Computed values

[DFT (r2SCAN)] SnSi2O6 (C2/c), (100) facet, outermost layer O, subsurface Sn, from the bulk band edges: surface ionization potential (IP) = 8.59 eV
[hybrid DFT (HSE06)] vacancy-ordered double perovskite Rb2PdCl6 (Fm-3m), (331) facet, outermost layer 2 Cl, subsurface RbCl, from the bulk band edges: surface ionization potential (IP) = 8.04 eV